DFT results

## (103)-oriented Ba₂Zn₄SnSi₃ surface (P4mm)
r²SCAN results
adsorption energy of the undissociated CH₄ molecule with the r²SCAN meta-GGA: -0.15 eV